Computed values

compound & space group & functional & remark & total spin moment per formula unit [μB] \\
\hline
MnZnGe & P4/nmm & HISS & not the ground state & 3.97 \\
K$_2$PdBrF$_3$ & Amm2 & DFT (r2SCAN) & - & 0.00 \\